Simulation summary

formula & symmetry & theory & axial thermal expansivity (1/a)(da/dT) at room temperature [10⁻⁶/K] & thermal expansion coefficient along the b axis at room temperature [10⁻⁶/K] & α_c(300 K) [10⁻⁶/K] \\
\hline
YPd₂Si₂ & I4/mmm, tetragonal & DFT-r2SCAN & 14.5 & 14.5 & 2.8 \\